Computed values

r2SCAN+rVV10 gives NaSnS (sodium tin sulfide) in P-3m1 a formation energy from the elements of -0.8 eV/atom.